DFT (r2SCAN) run on FeZrHf (C2/m) finished: Curie Weiss temperature = 264 K